Simulation summary

ZrS3 (P2_1/m)
functional: HSE
calculated band gap: 1.99 eV
lab value: optical gap = 2.17 eV (monoclinic, single crystal, optical transmission)

IrPdCuGa (F-43m)
functional: r²SCAN
calculated band gap: 0.00 eV

Mg2Ge2P3N (C2)
functional: GGA-PBEsol
calculated band gap: 0.90 eV

Gd2RuO6 (C2/c)
functional: HSE
calculated band gap: 2.22 eV